First-principles data

1. monoclinic AlNbSb2Cl2 (P2/m): PBE+D3(BJ) volume of the conventional unit cell (6 atoms) 138.7 Å³, volume per atom 23.12 Å³
2. KCr2O4 (P21/m): r2SCAN+U unit-cell volume (Z = 2) 185.6 Å³
3. cubic ordered Mo0.25W0.75 (Fm-3m): r²SCAN volume of the unit cell 254.4 Å³, number of atoms in the cell 16
4. β-lutetium pyrosilicate: SevenNet-l3i5 (machine-learned potential) unit cell volume 279.4 Å³, number of atoms in the cell 22, volume per atom 12.70 Å³
5. tetragonal Ti4ZnRh (P4/nmm): PET-MAD-S 1.6 (machine-learned potential) volume of the conventional unit cell 188.2 Å³, number of formula units Z 2
6. orthorhombic K4WZnP4 (I222): PBE volume of the conventional unit cell (Z = 2) 569.4 Å³
7. A15 Mo3Al (Pm-3n): PBE volume of the conventional unit cell (8 atoms) 122.5 Å³
8. triclinic potassium dimolybdate (P-1): PBE cell volume V (22 atoms) 375.5 Å³
9. AlIn3N4 (Pm-3m): PET-OMat-S (machine-learned potential) unit cell volume 96.81 Å³, number of atoms in the cell 8
10. hexagonal RbAuTe (P6_3/mmc): r²SCAN unit cell volume (Z = 2) 203.2 Å³
11. rutile titanium dioxide: rigid-ion Morse (force field) cell volume 62.80 Å³, number of atoms in the cell 6, volume per atom 10.47 Å³
12. CrCo2Pt4 (C2/m): r²SCAN unit cell volume 785.7 Å³, number of formula units Z 8, volume per atom 14.03 Å³
13. trigonal Ba2Al3InO8 (P3): r²SCAN unit cell volume 222.5 Å³, number of formula units Z 1
14. monoclinic La6Au2O (P2_1/c): r²SCAN conventional cell volume (Z = 2) 532.3 Å³
15. trigonal ZrSiC2 (P3m1): PBEsol unit cell volume (8 atoms) 105.2 Å³
16. cinnabar CdTe (P3121): r²SCAN unit cell volume (6 atoms) 188.8 Å³